DFT results

MgTaCo2 (P4/mmm), (001)-plane biaxial strain: +0.8% / PET-OMat-S (machine-learned potential) / lowest optical phonon frequency at Γ (imaginary shown as negative) 142.0 cm^-1
ordered AlP0.4As0.4Sb0.2 (R3m) / r2SCAN / lowest optical phonon frequency at Γ (imaginary shown as negative) 49.75 cm^-1
SrAg2Zn2 (I4/mmm) / SevenNet-l3i5 (machine-learned potential) (remark: doubtful: it relaxed to a cell whose proportions differ from the given one's by over 8%) / lowest optical phonon frequency at Γ (imaginary shown as negative) 61.44 cm^-1
TaPtSe3Te (Cm), (100)-plane biaxial strain: -3.6% / r2SCAN+D3(BJ) / lowest optical phonon frequency at Γ (imaginary shown as negative) 73.63 cm^-1
ordered Ga0.2Al0.8P (I-4) / PBEsol / lowest optical phonon frequency at Γ (imaginary shown as negative) 131.6 cm^-1 / average high-frequency dielectric constant 8.730 / Tr(κ_L)/3 at 300 K 35.63 W/(m K) / lattice contribution to the thermal conductivity normal to the c axis at 300 K 35.96 W/(m K) / c-axis κ_lat at 300 K 34.96 W/(m K) / κ_l,avg (300 K, no isotope scattering) 36.30 W/(m K)
TiSnO4 (I4_1/amd) / BEEF-vdW / lowest optical phonon frequency at Γ (imaginary shown as negative) -121.1 cm^-1
B8 BaO / HSE06 / lowest optical phonon frequency at Γ (imaginary shown as negative) 76.99 cm^-1
L12 MnNi3 (Pm-3m) / LDA / lowest optical phonon frequency at Γ (imaginary shown as negative) 224.5 cm^-1
InAlS3 (R3m) / rev-vdW-DF2 / lowest optical phonon frequency at Γ (imaginary shown as negative) 50.90 cm^-1
Mg5Zn2O7 (I4/mmm) / rigid-ion Morse (force field) / lowest optical phonon frequency at Γ (imaginary shown as negative) 90.24 cm^-1
La3YS6 (P3m1), (11-20) biaxial strain, ε_∥ = -1.5%, ε_⊥ = 0 / r2SCAN / lowest optical phonon frequency at Γ (imaginary shown as negative) 58.05 cm^-1 / average high-frequency dielectric constant 6.396 / orientationally averaged refractive index in the long-wavelength limit 2.529
NaYSeTe (I2_12_12_1), (001)-plane biaxial strain: +0.8% / r2SCAN / lowest optical phonon frequency at Γ (imaginary shown as negative) 59.30 cm^-1 / average high-frequency dielectric constant 5.081 / orientationally averaged refractive index in the long-wavelength limit 2.254
Ra2ZnF6 (P-3m1) / r2SCAN+D3(BJ)-ATM / lowest optical phonon frequency at Γ (imaginary shown as negative) 82.99 cm^-1 / average high-frequency dielectric constant 2.618 / orientationally averaged refractive index in the long-wavelength limit 1.618 / birefringence Δn (n_e − n_o) -0.010
CsRbHOCl (P1), (001)-plane biaxial strain: +1.5% / MACE-MPA-0 (machine-learned potential) / lowest optical phonon frequency at Γ (imaginary shown as negative) 34.88 cm^-1
SbBiTeSe2 (Cm) / rVV10 / lowest optical phonon frequency at Γ (imaginary shown as negative) 34.62 cm^-1
SrAuGe3 (I4mm) / PET-OMAD-S (machine-learned potential) / lowest optical phonon frequency at Γ (imaginary shown as negative) 63.47 cm^-1
Cd2OS (P3m1), at 1.5 GPa / LDA / lowest optical phonon frequency at Γ (imaginary shown as negative) 32.49 cm^-1
ordered MgS0.25Se0.5Te0.25 (P-4m2) / LDA / lowest optical phonon frequency at Γ (imaginary shown as negative) 47.15 cm^-1 / average high-frequency dielectric constant 4.993 / orientationally averaged refractive index in the long-wavelength limit 2.235 / birefringence Δn (n_e − n_o) 0.000
ordered Cs0.25Rb0.75Sr0.5Ca0.5As (Fmm2), at 0.5 GPa / r2SCAN / lowest optical phonon frequency at Γ (imaginary shown as negative) 31.98 cm^-1 / average high-frequency dielectric constant 5.315 / orientationally averaged refractive index in the long-wavelength limit 2.305
LiTiTe2 (P-3m1), fixed LiScTe2 cell / r2SCAN / lowest optical phonon frequency at Γ (imaginary shown as negative) 80.71 cm^-1
Au2AgSn3In2 (P-4m2) / SevenNet-l3i5 (machine-learned potential) / lowest optical phonon frequency at Γ (imaginary shown as negative) -36.52 cm^-1
Mo2Ni (I4/mcm), fixed Ta2Ni cell / r2SCAN / lowest optical phonon frequency at Γ (imaginary shown as negative) 88.01 cm^-1
WTa2VC3 (R3m) / PET-OMat-S (machine-learned potential) / lowest optical phonon frequency at Γ (imaginary shown as negative) 51.38 cm^-1
LaAuO2 (R-3m), at 4 GPa / PBEsol / lowest optical phonon frequency at Γ (imaginary shown as negative) 83.44 cm^-1 / average high-frequency dielectric constant 5.377 / orientationally averaged refractive index in the long-wavelength limit 2.319 / birefringence Δn (n_e − n_o) -0.058